{"formula": "tetragonal Ti3Co2Pd", "sg": "P4/mmm, tetragonal", "xc": "DFT-r2SCAN", "volume of the conventional unit cell (Z = 1) [Å³]": 84.42}
{"formula": "orthorhombic CdZn4S3Te2", "sg": "Imm2, orthorhombic", "xc": "PET-OMAD-S (machine-learned potential)", "volume of the unit cell (20 atoms) [Å³]": 471.4}
{"formula": "orthorhombic GaAl6NAs6", "sg": "Imm2, orthorhombic", "xc": "DFT-PBE", "volume of the unit cell (Z = 2) [Å³]": 590.1}
{"formula": "tetragonal SrZnI4", "sg": "I-42m, tetragonal", "xc": "r²SCAN+rVV10", "cell volume (12 atoms) [Å³]": 471.2, "volume per atom [Å³]": 39.27}
{"formula": "monoclinic MgMnSi2O6", "sg": "C2/c, monoclinic", "xc": "PBE+U", "volume of the conventional unit cell (Z = 4) [Å³]": 474.0, "volume per atom [Å³]": 11.85}
{"formula": "orthorhombic SrCuAl2", "sg": "Cmcm, orthorhombic", "xc": "DFT-r2SCAN", "unit cell volume [Å³]": 347.0, "number of atoms in the cell": 16}
{"formula": "AsTe", "sg": "Fm-3m", "xc": "DFT-PBE", "conventional cell volume (8 atoms) [Å³]": 209.0}
{"formula": "orthorhombic Pd6Au5Sn", "sg": "Immm, orthorhombic", "xc": "DFT-r2SCAN", "cell volume V [Å³]": 393.6, "number of formula units Z": 2}